At the r²SCAN+rVV10 level, monoclinic KRh2Se4 [P2/m] shows an imaginary part of the interband dielectric function at 0.5 eV of 2.1, an imaginary part of the interband dielectric function at 0.75 eV of 3.8, an imaginary part of the interband dielectric function at 1 eV of 4.7, an imaginary part of the interband dielectric function at 1.25 eV of 4.1, an imaginary part of the interband dielectric function at 1.5 eV of 9.6 and an imaginary part of the interband dielectric function at 2 eV of 9.8.
At the r2SCAN level, orthorhombic Ta3W2Mo3 [Pmmm] (biaxially strained by -1% in the (001) plane) shows a unit cell dimension a of 4.480 Å, a cell length b of 4.500 Å, a cell parameter along the c axis of 6.474 Å, a density of 15.25 g/cm³, a mean distance to the closest neighbouring atom of 2.758 Å and a min. Mo–1NN distance of 2.750 Å.
At the HSE06 level, a random alloy of MgGe0.75Si0.25As2 [I-42d] shows a calculated band gap with SOC of 1.65 eV.
According to r²SCAN+rVV10, triclinic NbH10C4OS2Cl3 [P1] has a stiffness matrix element C24 of -0.5 GPa, a stiffness matrix element C25 of 0.0 GPa, a stiffness matrix element C26 of 1.2 GPa, a stiffness matrix element C34 of -1.4 GPa, a stiffness matrix element C35 of -0.9 GPa and a stiffness matrix element C36 of -0.2 GPa.
According to PBEsol, monoclinic SrPt2In2 [C2/m] has a bulk modulus of 76 GPa.
At the r²SCAN+rVV10 level, trigonal NaInNpBr6 [P-31c] shows a 300 K effective density of valence-band states N_V of 9.1e+18 cm⁻³, a splitting between the top valence band and the next same-spin band of 0.46 eV and an energy offset to the valence-band maximum of the other spin channel of 0.13 eV.
According to r2SCAN, cubic Sc12Fe6Sb [Im-3] has a saturation magnetic polarisation J_s of 0.23 T and a spin polarisation at the Fermi level of -22 %.
According to r²SCAN with HSE06 band edges, a lead self-interstitial (Pb_i) in β-PbTeO3 (defect formation energy minimized over growth conditions) (remark: further charges may be stable) has a formation energy E_f of the defect with charge +4 for a Fermi level at the top of the valence band of -3.85 eV, a formation energy E_f of the defect with charge +3 for a Fermi level at the top of the valence band of -2.51 eV, a formation energy E_f of the defect with charge +2 for a Fermi level at the top of the valence band of -1.69 eV, a formation energy E_f of the defect with charge +1 for a Fermi level at the top of the valence band of 1.23 eV, a formation energy E_f of the defect with charge 0 for a Fermi level at the top of the valence band of 4.01 eV and a formation energy E_f of the defect with charge -1 for a Fermi level at the top of the valence band of 6.92 eV.
At the r²SCAN + spin-orbit coupling level, tetragonal LaAgOTe [P4/nmm] shows an undoped electrical conductivity over relaxation time at 900 K of 0.00017 ×10¹⁸ per Ω m s.
According to r2SCAN, MnZn2 [I41/amd] has a stiffness matrix element C11 of 129 GPa, a stiffness matrix element C12 of 50.1 GPa, a stiffness matrix element C13 of 77.5 GPa, a stiffness matrix element C33 of 132 GPa, a stiffness matrix element C44 of 77.1 GPa and a stiffness matrix element C66 of 65.0 GPa.
According to r²SCAN with HSE06 band edges, antimony on the gallium site (Sb_Ga) in tetragonal Ga2SbP [I-42d] (defect formation energy minimized over growth conditions) (remark: further charges may be stable) has a formation energy ΔE_f with the Fermi level at the center of the bandgap of 2.00 eV.
At the r²SCAN+rVV10 level, amorphous 71.8SiO2-19.9Y2O3-8.3B2O3 (mol%) (remark: a learned potential made the glass; this method failed its lab check; its conductivities tend to be low) shows a κ_AF at 600 K of 0.874 W/m·K.